Computed values

r2SCAN gives the V 2p core level of tetragonal tantalum vanadium oxide Ta2VO6 (P42/mnm) (reference: vanadium, in space group 229) an initial state part of the shift of -0.81 eV.
r2SCAN predicts that the La 3d core level of La2TiO5 (Pnma) (reference: fcc lanthanum, in space group 225) has an initial state part of the shift of -3.75 eV.
r2SCAN predicts that the O 1s core level of monoclinic calcium copper rhodium oxide Ca3CuRhO6 (C2/c) (reference: IrO2, in space group 136) has an initial state part of the shift of -2.07 eV.
r2SCAN predicts that the La 3d core level of La3Pt4Zn4 (Immm) (reference: fcc lanthanum, in space group 225) has an initial state part of the shift of -0.39 eV.
r2SCAN gives the Au 4f core level of monoclinic AuRu2O3F6 (Cm) (reference: gold, in space group 225) an initial state part of the shift of -0.92 eV.